We ran PBEsol+DMFT on monoclinic Nb4Hf3N7 (space group C2/m, #12) and found that its linear specific heat coefficient γ is 7.35 mJ/(mol K²).
We ran PBEsol+DMFT on cubic TiO (space group F-43m, #216) and found that its linear specific heat coefficient γ is 10.222 mJ/(mol K²).
We ran PBEsol+DMFT on the tetragonal Ga4Ti2Tb(101) surface (space group I4/mmm, #139) (4.2 Å thin film) and found that its linear specific heat coefficient γ is 57.827 mJ/(mol K²).
We ran PBEsol+DMFT on monoclinic Cu3SrSO3 (space group Pm, #6) and found that its linear specific heat coefficient γ is 11.472 mJ/(mol K²).
When WRu2Ga (space group P4/mmm) is calculated with PBEsol+DMFT, the linear specific heat coefficient γ is 6.096 mJ/(mol K²).
We ran PBEsol+DMFT on tetragonal BiNiPbF (space group P4/nmm, #129) (-0.75% strain applied along the [001] axis) and found that its linear specific heat coefficient γ is 7.244 mJ/(mol K²).
When rhombohedral Pd2S3 (space group R-3m, #166) is calculated with PBEsol+DMFT, the linear specific heat coefficient γ is 7.340 mJ/(mol K²).
When tetragonal FeMnS2 (space group P-4m2, #115) (-1% equibiaxial strain in (001)) is calculated with PBEsol+DMFT (remark: not the ground state), the linear specific heat coefficient γ is 41.64 mJ/(mol K²).